Calculated properties

r²SCAN+U run on Zn2Mn3O8 [C2/m] finished: theoretical density = 5.29 g/cc; vs expt.: Zn2Mn3O8 (ordered spinel): density 5.06 g/cm³ (X-ray density)
rev-vdW-DF2 run on Bi3TeBr [#160] finished: theoretical density = 7.77 g/cc, Fermi-level density of states = 0.02 per eV per atom